{"formula": "BiCa2LaN", "sg": "P4/mmm", "xc": "r2SCAN+rVV10", "Re ε_r at 633 nm wavelength": 5.5, "ε″(633 nm)": 2.4}
{"formula": "MgRh2Si", "sg": "Fm-3m", "xc": "r2SCAN meta-GGA", "Re ε_r at 633 nm wavelength": 2.5, "ε″(633 nm)": 15}